DFT results

At the r2SCAN level, La2NiGa3 [#69] shows a ρ × λ (worst axis) of 19.5 ×10⁻¹⁶ Ω m².
According to r2SCAN, the Zr2Ru3Sb2(10-11) surface [#160] (terminated by Zr over Ru, Sb, Ru, Zr and Ru, from the bulk band edges) has a conduction band minimum below the vacuum level of 2.3 eV.
According to r²SCAN+U, MnTi2O5 [#15] has a lattice vibrational free energy at 50 K of 68 meV/atom, a lattice vibrational free energy at 100 K of 67 meV/atom, a lattice vibrational free energy at 200 K of 60 meV/atom, a lattice vibrational free energy at 298 K of 45 meV/atom, a lattice vibrational free energy at 600 K of -35 meV/atom and a lattice vibrational free energy at 1000 K of -197 meV/atom.
At the r²SCAN+rVV10 level, Cs2TaI4Br2 [#12] shows an occupation n_5p per Cs atom of 6.0, a barycentre of the filled part of the Cs 5p band referenced to the valence band edge Ev of -8.53 eV, an occupation n_5d per Ta atom of 3.6, an occupation n_5p per I atom of 5.4, a barycentre of the filled part of the I 5p band referenced to the valence band edge Ev of -2.61 eV and an occupation n_4p per Br atom of 5.4.
At the r2SCAN level, MnPt2Zn8 [#71] shows a shear modulus G of 32.4 GPa, an elastic modulus (E) of 89.1 GPa, a Poisson's ratio of 0.37, a ρ of 10.1 g/cm^3, a B of 116 GPa and a universal elastic anisotropy index of 6.7.
According to r2SCAN, CaZrCu2 [#123] has a formation energy from the elements of -0.1 eV/atom.
According to HSE06, as a correction to r²SCAN, the Li2SrO2(01-11) surface [#164] has a HSE06 ionization potential of the most stable surface of 4.62 eV and a surface EA (HSE06) of -1.18 eV.
According to LDA, Sr2PdH4 [#139] has a c13 of 28.82 GPa, a c33 of 84.90 GPa, a c44 of 18.99 GPa, a Voigt-Reuss-Hill Poisson ratio ν_VRH of 0.275, a polycrystalline P-wave velocity of 4.093 km s⁻¹ and a polycrystalline shear wave velocity of 2.279 km s⁻¹.
At the HSE06 level, BaCeMnN4 [#11] shows a largest sphere-integrated Mn moment magnitude of 0.79 μB and a largest sphere-integrated Ce moment magnitude of 0.17 μB.
According to r²SCAN+U, BiFeO3 [#9] has a formation energy from the elements of -1.5 eV/atom.
According to r2SCAN, ScTi3Rh4 [#123] has an ε′(633 nm) of 1.1 and an imaginary permittivity ε″ at 633 nm of 16.
According to r2SCAN, Ti2Cu3Si [#194] has an imaginary part of the interband dielectric function at 3 eV of 12 and an imaginary part of the interband dielectric function at 5 eV of 8.1.